With r2SCAN with HSE06 band edges, we obtain for a La(Sr) center in tetragonal MoZnSr2O6 (at the allowed chemical potentials that minimize its formation energy) (remark: further charges may be stable) a formation energy with Fermi level at valence band top (charge +1) of -2.96 eV and a formation energy with Fermi level at valence band top (charge 0) of 0.06 eV. Calculations on Mg on Hf's site next to Zr on Hf's site in HfO2 in Pca21 with HSE (remark: the host may rearrange around Mg_Hf–Zr_Hf(+1)) yield a net spin moment (charge +1) of 1 μB.